DFT results

compound  space group  functional  result
Mo6CoNiB6  C2/m  MACE-MPA-0 (machine-learned potential)  unit cell volume (Z = 2) 287.8 Å³; volume per atom 10.28 Å³
rhombohedral CaMg4O5  #166  r²SCAN  unit cell volume (hexagonal axes, 30 atoms) 302.4 Å³; volume per atom 10.08 Å³
rhombohedral MgO3Ti  #160  GGA-PBEsol  unit cell volume (hexagonal axes, 15 atoms) 173.9 Å³; volume per atom 11.59 Å³
TaSiN3  P63/mmc  r²SCAN  unit cell volume (10 atoms) 101.9 Å³